Simulation summary

Compound; Symmetry; Case; Theory; Result
Na2ThF6; P-62m; neutral Th-on-Na antisite, 27-atom cell; r2SCAN; "mean radial shift ⟨Δr⟩ of the defect's first neighbours (negative if inward) 0.209 Å; maximum change in position of a host atom 0.779 Å"
WMo2Pt6; C2/m; neutral Pt vacancy (next to 5 Mo and 7 Pt), 27-atom cell; PBEsol; "mean radial shift ⟨Δr⟩ of the defect's first neighbours (negative if inward) -0.035 Å; maximum change in position of a host atom 0.090 Å"
rocksalt yttrium antimonide; -; neutral Vac_Sb, 32-atom simulation cell; PBEsol; "mean radial shift ⟨Δr⟩ of the defect's first neighbours (negative if inward) 0.033 Å; maximum change in position of a host atom 0.033 Å"
SnSi₂; #156; neutral Vac_Si (next to 1 Si and 3 Sn), 24-atom simulation cell; PBEsol; "mean radial shift ⟨Δr⟩ of the defect's first neighbours (negative if inward) -0.364 Å; maximum change in position of a host atom 0.422 Å"
SnGeO4; Cmmm; neutral Sn-on-Ge antisite, 24-atom cell; PBEsol; "mean radial shift ⟨Δr⟩ of the defect's first neighbours (negative if inward) 0.108 Å; maximum change in position of a host atom 0.129 Å"
wurtzite AlN; P63mc; neutral Al-on-N antisite, 36-atom cell; PBE; "mean radial shift ⟨Δr⟩ of the defect's first neighbours (negative if inward) 0.383 Å; maximum change in position of a host atom 0.745 Å"
LuCu₅; #216; neutral Cu_Lu, 24-atom simulation cell; PBE; "mean radial shift ⟨Δr⟩ of the defect's first neighbours (negative if inward) -0.077 Å; maximum change in position of a host atom 0.122 Å"
HZO; #113; neutral Vac_Zr, 24-atom simulation cell; PBEsol; "mean radial shift ⟨Δr⟩ of the defect's first neighbours (negative if inward) 0.373 Å; maximum change in position of a host atom 0.901 Å"
Zn3GeO4; R3m; neutral Zn vacancy (site 3 of 3), 32-atom cell; rev-vdW-DF2; mean radial shift ⟨Δr⟩ of the defect's first neighbours (negative if inward) 0.177 Å
Ge5Sn; P2/m; neutral Ge vacancy (site 1 of 5), 24-atom cell; PBEsol; "mean radial shift ⟨Δr⟩ of the defect's first neighbours (negative if inward) -0.468 Å; maximum change in position of a host atom 1.792 Å"
In₂Al₅AsSb₆; #1; neutral Vac_In (site 2 of 2), 28-atom simulation cell; PBEsol; "mean radial shift ⟨Δr⟩ of the defect's first neighbours (negative if inward) -0.454 Å; maximum change in position of a host atom 0.520 Å"
Al7P4As3; R3m; neutral As vacancy (site 2 of 3), 42-atom cell; PBE; "mean radial shift ⟨Δr⟩ of the defect's first neighbours (negative if inward) -0.286 Å; maximum change in position of a host atom 0.386 Å"